DFT results

At the r²SCAN+rVV10 with HSE06 band edges level, O_P in Ag1 In3 P2 Se2 in #115 (remark: further charges may be stable) shows an unpaired-spin count for q = 0 of 1.